Task: estimate the DFT (r2SCAN) result for In₃O₄ (R3m, no. 160).
Answer: volume of the unit cell (hexagonal axes, Z = 12) 1313 Å³